Simulation summary

RbBa2Nb3O10 (P4/mmm) was studied in r²SCAN, where its nearest neighbours (Nb–O) equals 1.75 Å, its nearest neighbours (Ba–O) equals 2.77 Å and its nearest neighbours (Rb–O) equals 3.16 Å. SrCoRhO₆ (strontium cobalt rhodium oxide) (P1) was studied in r2SCAN+U, where its nearest neighbours (Co–O) equals 1.80 Å, its nearest neighbours (Rh–O) equals 1.90 Å and its nearest neighbours (Sr–O) equals 2.50 Å. Within r²SCAN, Ti₃ZnC (titanium zinc carbide) (Pm3̄m) is found to have a nearest neighbours (Ti–C) of 2.07 Å and a nearest neighbours (Ti–Zn) of 2.93 Å. intermetallic Zr₂Ni₂In (Cmmm) was studied in r²SCAN, where its nearest neighbours (Ni–Ni) equals 2.46 Å, its nearest neighbours (Ni–In) equals 2.64 Å and its nearest neighbours (Zr–Ni) equals 2.66 Å.